Computed values

1. TiHf2VO8 in C222: HSE12 (remark: another spin order may be lower) magnetic moment 1.00 μB/formula unit
2. BaCeRh2P2 in P-3m1: DFT (PBE) net moment 0.00 μB/formula unit